Computed values

Co2TeO3 in C2/c / r2SCAN+U (remark: without LO-TO splitting) / highest optical phonon frequency at Γ 634 cm-1
MgCd2HgS4 in P3m1 / DFT (PBEsol) (remark: without LO-TO splitting) / highest optical phonon frequency at Γ 350 cm-1